Computed values

| Compound | Space group | Method | Result |
|---|---|---|---|
| GaMn2CeO6 | R3 | r²SCAN+U | mean atomic volume 11.4 Å³/atom |
| CdMnO2 | I-42d | r²SCAN+U | shear modulus 19 GPa; Young modulus 55 GPa |